formula	space group	theory	remark	magnetic moment [μB/formula unit]
Zr2Ir2Zn	Immm	DFT-r2SCAN	-	0.00
monoclinic Rb2U3NpO12	C2/m	r²SCAN+U	-	1.00
triclinic GdAg7V8O8F32	P1	DFT-r2SCAN	the magnetic order is undecided	9.00
rhombohedral CuMn2NbO6	R3	DFT-PBEsol	another spin order may be lower	2.0
trigonal V2Mo2SSe7	P3m1	r²SCAN+SOC	another spin order may be lower	1.97
Co2Ru2GeSi	P4mm	rev-vdW-DF2+SOC	another spin order may be lower	2.08
Ra2BiNbO6	R-3	DFT-HSE06	-	0.00
triclinic HgMnBr5	P-1	r²SCAN+U+rVV10	-	4.00
Fe2NiPd	P4/nmm	DFT (LDA)	another spin order may be lower	6.09
monoclinic Ni4OsTa3Te4	P2/m	r²SCAN+rVV10	-	0.00
tetragonal LiAg2TaS4	I-42m	r²SCAN+rVV10	-	0.00
hexagonal TiMnGe	P-62m	DFT-r2SCAN	-	2.59